DFT results

We ran r2SCAN on Mg5Ni9P7 (P-6) and found that its work of adhesion at the interface with Cu(111) calculated with the r2SCAN functional is 2.57 J m⁻² and its wetting ratio W_ad/2γ with Cu(111) (r²SCAN) is 0.818.